Formula  Space group  Theory  Result
Sc2TiC3  P-3m1  PBEsol  unit cell volume (Z = 1) 69.07 Å³; volume per atom 11.51 Å³
Y2Co2Ga  Immm  HSE06  unit-cell volume 182.1 Å³; number of formula units Z 2
AgSn  P-3m1  PET-OMAD-S (machine-learned potential)  volume of the conventional unit cell (Z = 2) 85.72 Å³
PbBi3  C2/m  r2SCAN+rVV10  unit cell volume (16 atoms) 541.1 Å³
La4GeTeS2Br2  R3m  r2SCAN+D4  volume of the unit cell (hexagonal axes) 969.9 Å³; number of atoms in the cell 30
CaPb4Te5  I4/m  r2SCAN+rVV10  unit cell volume 677.0 Å³; number of atoms in the cell 20
YInSc2Ga2N6  C2  MACE-MPA-0 (machine-learned potential)  volume of the unit cell 281.6 Å³; number of atoms in the cell 24
HfTaC2  R-3m  r2SCAN  conventional cell volume (hexagonal axes) 140.6 Å³; number of formula units Z 3